{"compound": "Ge1 Sn1 Te2", "space_group": "R3m", "method": "r2SCAN+rVV10", "ratio of bulk modulus to shear modulus": 1.75, "vl [km/s]": 2.83, "vt [km/s]": 1.61, "mean acoustic wave velocity [km/s]": 1.79, "Debye temperature [K]": 169, "minimum lattice thermal conductivity [W/m·K]": 0.34}